Computed values

Task: estimate the HSE12 result for CuGaNiPd (I-4m2).
Answer: near-Fermi-level density of states (DOS, window half-width ≈ 0.2 eV) 0.189 states/eV per atom and average electron speed at the Fermi level 12.21 10⁵ m/s

Q: What does DFT-r2SCAN give for La2MoO6 (I-42m)?
A: The static dielectric constant ε0 is 14.9.

Task: estimate the DFT-r2SCAN result for Ba4PdRh (P21/c).
Answer: incompressibility K 21.3 GPa

Q: What does r2SCAN with spin–orbit coupling give for hole carriers in luzonite-type In0.75Ga0.25As (P-43m) (remark: The undoped crystal's own electrons and holes change the coefficient by 10 μV/K or more up to 10¹⁸ per cm³ at 300 K, up to 10¹⁹ at 600 K and up to 10¹⁹ at 900 K, and the second set's often at heavier doping and lower temperature too. Those values, of which some even have their sign reversed, hang on the gap, and on giving electrons and holes the same relaxation time. r2SCAN usually makes a gap too narrow. HSE06 gives these bands a gap of 0.48 eV)?
A: The Seebeck coefficient (1e+18 cm⁻³ doping, 300 K) is 433 uV/K, the Seebeck coefficient (1e+19 cm⁻³ doping, 300 K) is 264 uV/K, the Seebeck coefficient (1e+20 cm⁻³ doping, 300 K) is 109 uV/K and the Seebeck coefficient (1e+21 cm⁻³ doping, 300 K) is 42 uV/K.

Task: estimate the DFT-r2SCAN result for Cu7Ag (Cmmm).
Answer: Cu 3d projected DOS at the Fermi level (states/eV per Cu atom) 0.096 and Ag 4d projected DOS at the Fermi level (states/eV per Ag atom) 0.054

In experiments on SiC (hexagonal, P63mc), the mean surface energy is 3 J/m².
Task: estimate the DFT-r2SCAN result for the (01-18) surface of silicon carbide (SiC) (P-3m1) (remark: perhaps lowered by a distortion).
Answer: γ_surf 3.27 J m⁻²

Q: What does DFT-r2SCAN give for Ag2Ge3Li3 (Pn-3m)?
A: The electronic density of states at the Fermi level N(EF) is 0.18 per eV per atom.

Task: estimate the DFT-r2SCAN result for Hf6CrSn2 (P-62m).
Answer: shear modulus 35.2 GPa, Young modulus 95.7 GPa, Poisson's ratio σ 0.36, density 11.8 g/cm^3, incompressibility K 110 GPa and elastic anisotropy index Aᵁ 12